Formula  Symmetry  Functional  V_zz at the Ca nucleus [×10²¹ V/m²]  Asymmetry parameter of the electric field gradient at Ca  Size of the Ca NMR quadrupolar coupling C_Q [MHz]  Highest zero-field quadrupole resonance frequency of the Ca nuclei [MHz]  V_zz at the Hf nucleus [×10²¹ V/m²]  Asymmetry parameter of the electric field gradient at Hf
CaHf(AsO4)2  I-4m2  r²SCAN  2.43  0.00  2.40  0.513  -9.57  0.00